Computed values

At the LDA level, tetragonal Ag6 La1 Si2 (space group P4/mmm) shows a cell volume (9 atoms) of 157.9 Å³. According to GGA-PBE, cubic C1 Ga4 (space group P-43m) has a unit cell volume (Z = 1) of 84.24 Å³ and a volume per atom of 16.85 Å³. According to PET-MAD-S 1.6 (machine-learned potential), cubic Cd1 H6 Ir1 Li1 (space group F-43m) has a cell volume (36 atoms) of 306.4 Å³. At the r²SCAN level, rhombohedral Li5 Na1 S6 (space group R32) shows a cell volume (hexagonal axes, 36 atoms) of 644.2 Å³.